Calculated properties

| Crystal | Space group | Functional | Result |
|---|---|---|---|
| GaIn4N5 | Imm2, orthorhombic | SOGGA11 | unit cell volume (20 atoms) 295.5 Å³; volume per atom 14.77 Å³ |
| KNaPdH4 | I-4m2 | DFT (PBE) | unit cell volume 231.0 Å³; number of atoms in the cell 14 |
| CuIn3P2Te2 | P-4m2 | PET-MAD-S 1.6+D3(BJ) (machine-learned potential) | unit cell volume (8 atoms) 219.3 Å³ |
| SrMgBiH | P-3m1 | DFT (PBEsol) | unit cell volume 197.6 Å³; number of atoms in the cell 8 |